Calculated properties

- skutterudite Ru4Sb12Sr: DFT (r2SCAN) pressure coefficient dω/dp of the highest optical phonon 5.1 cm-1/GPa, γi of the highest-frequency mode 2.32, minimum mode Grüneisen parameter for frequencies at or above 50 cm-1 0.0, bulk modulus 100 GPa
- AcAsCaH2 [Cmcm, orthorhombic]: DFT (r2SCAN) E_form -1.10 eV atom⁻¹
- Co3Nb2Si Laves phase: DFT (r2SCAN) mass density 8.61 g/cc, formation energy with respect to competing phases 35 meV/atom, crystal binding energy relative to isolated atoms 5.62 eV atom⁻¹, D(EF) 1.04 per eV per atom
- CsLuP2Se7 [C2, monoclinic]: r²SCAN+rVV10 principal EFG component Vzz at the Cs site 5.10 ×10²¹ V/m², Cs quadrupolar asymmetry parameter ηQ 0.70, Cs NQCC (absolute value) 0.423 MHz, frequency of the uppermost Cs NQR line 0.086 MHz, principal EFG component Vzz at the Lu site 4.72 ×10²¹ V/m², Lu quadrupolar asymmetry parameter ηQ 0.93
- Y5AgS8 [I-4]: DFT (r2SCAN) electron band mass 1.30 mₑ
- Cu2FeSe4Si [I-42m, tetragonal]: DFT (r2SCAN) mass density 5.20 g/cc, formation energy with respect to competing phases 19 meV/atom, crystal binding energy relative to isolated atoms 3.78 eV atom⁻¹
- KF [Fm-3m]: DFT (r2SCAN) phonon free energy at 50 K 30 meV/atom, phonon free energy at 100 K 27 meV/atom, phonon free energy at 200 K 9 meV/atom, phonon free energy at 298 K -20 meV/atom, phonon free energy at 600 K -152 meV/atom, phonon free energy at 1000 K -387 meV/atom
- Dy2W3O12 (dysprosium tungstate) [C2/c, monoclinic], at 300 K: DFT (r2SCAN) median mean free path of heat carriers 14 nm, median group velocity of heat-carrying phonons 1.9 km s⁻¹, median τph (heat carriers) 6.9 ps
- CaO12Sn4Zn3 [Im-3, cubic]: DFT (r2SCAN) shear modulus of elasticity 85.9 GPa, elastic modulus (E) 225 GPa, Poisson's ratio 0.31, mass density 6.52 g/cc, bulk modulus of elasticity 195 GPa, AU 0.21
- chalcopyrite silver aluminium sulfide [I-42d, tetragonal]: DFT (r2SCAN) thermal pressure coefficient along the a axis at 300 K 1.6 MPa/K, compressive thermal stress along b per unit temperature rise in a fixed cell at 300 K 1.6 MPa/K, ∂Pc/∂T at constant strain at 300 K 1.1 MPa/K
- Al5Co2Zr [I4/mmm, tetragonal]: DFT (r2SCAN) Co NQCC (absolute value) 28.8 MHz, frequency of the uppermost Co NQR line 6.18 MHz
- B3N3Sb [P-3, trigonal]: r²SCAN+rVV10 incompressibility 87 GPa
- AsCaO5Sb [P212121, orthorhombic]: DFT (r2SCAN) distance between the nearest arsenic and oxygen atoms 1.67 Å, distance between the nearest antimony and oxygen atoms 1.91 Å, distance between the nearest calcium and oxygen atoms 2.37 Å
- RbRuO3 [R-3m]: PBEsol+DMFT highest long-lived on-site d-electron moment in the paramagnetic (PM) phase 0.283 Bohr magnetons, maximum equal-time d-shell moment 1.619 Bohr magnetons, mass enhancement factor 1.254
- Ge4LuNb [Amm2, orthorhombic], on the lattice of LuHfGe4: DFT-PBEsol (remark: doubtful: it relaxed to a cell whose proportions differ from the given one's by over 8%) mean density of states in a window of roughly ±0.2 eV centred on EF 0.295 states/eV per atom
- S2SeZn3 [Cc, monoclinic], antisite sulfur on the selenium sublattice, in the growth that favours it most: r²SCAN with HSE06 band edges E_form at the VBM (q = 0) 0.04 eV